DFT results

Compound & Space group & Theory & Result \\
\hline
DyInS$_2$ & #166 & r2SCAN+rVV10 & shear modulus 28 GPa; Young's modulus 70 GPa \\
V$_{12}$Al$_3$C$_8$ & #193 & r²SCAN & shear modulus 160 GPa; Young's modulus 383 GPa \\
CoPtZnAl & #216 & r²SCAN & shear modulus 72.2 GPa; Young's modulus 190 GPa; Poisson ratio 0.32; density 10.9 g/cm³; hydrostatic bulk modulus 173 GPa; universal anisotropy index 1.3 \\
VW$_3$ & #225 & PBEsol & shear modulus 129 GPa; Young's modulus 339 GPa \\